Simulation summary

## glassy Ge–As–Se (34 at.% Ge, 33 at.% As and 33 at.% Se)
r2SCAN with HSE06's shift results
remark: a learned potential made the glass; this method failed a lab check: Tauc gap, between like materials
calculated Tauc optical gap: 0.830 eV

## cesium indium telluride (CsIn$_5$Te$_8$) in C2/m
r2SCAN+rVV10 results
d$_{NN}$(In–Te): 2.76 Å
d$_{NN}$(Cs–Te): 3.76 Å

## GaNi$_2$SbO$_6$ in R3
r2SCAN+U results
valence-band effective DOS at room temperature: 1.2e+21 per cm³
ΔE to next VB (same spin): 0.00 eV
energy separation between the spin-up and spin-down valence-band maxima: 0.04 eV

## ZnCd$_4$S$_4$Te in Imm2
Stillinger-Weber (force field) results
volume per atom: 25 Å^3/atom

## La4Ir in I41/amd
r2SCAN results
magnitude of e²qQ/h at the La site: 36.7 MHz

## VCuO$_3$F in P$\bar{1}$, temperature: 300 K
r2SCAN results
κ$_L$: 6.2 W/(m·K)
isotopically pure lattice thermal conductivity: 6.2 W/(m·K)
κ$_{ph}$ with boundary scattering for 100 nm grains: 4.8 W/(m·K)
lattice component of thermal diffusivity: 2.2 mm²/s
isochoric heat capacity Cv: 2.88 MJ/(m³ K)
heat-capacity-weighted anharmonic linewidth (% of frequency): 2.6

## Na2UO2Cl4 in C2/m
r2SCAN+rVV10 results
volume per atom: 29 Å^3/atom

## Al$_3$InAs$_2$Sb$_2$ in Cm
HSE06 results
calculated E$_{gap}$: 1.2 eV